Computed values

formula & symmetry & system & theory & result \\
\hline
Cs2AmO2F4 & C2/m & - & r²SCAN & magnitude of the O quadrupole coupling constant 2.67 MHz; max. NQR freq. (O) 0.795 MHz; principal component of the electric field gradient at the fluorine site 5.06 ×10²¹ V/m²; fluorine electric field gradient (EFG) asymmetry parameter 0.63 \\
PbSnTe2 & No. 160 & - & r²SCAN & atomic volume 35 Å3/atom \\
Ag2CdGeS4 & No. 33 & - & r²SCAN & specific heat at constant volume at 298 K 0.347 J/(g K) \\
Cs2InRhTe2Se2 & R-3m & elements: metals & r²SCAN & minimum swap energy ΔE_swap over pairs of unlike atoms 2.43 eV \\